Computed values

Within r²SCAN, CePtBi (F-43m, No. 216) is found to have a volume of the conventional unit cell (Z = 4) of 323.8 Å³. Within rev-vdW-DF2, GeBi2Te4 (R-3m) is found to have a volume of the unit cell (hexagonal axes) of 680.9 Å³, a number of formula units Z of 3 and a volume per atom of 32.42 Å³. Ca₂Ag₅Al₂ (P4/mmm, No. 123) was studied in optPBE-vdW, where its unit cell volume (9 atoms) equals 192.6 Å³. Cd₆S₄TeSe (Cm, No. 8) was studied in r²SCAN, where its volume of the unit cell equals 657.7 Å³ and its number of atoms in the cell equals 24.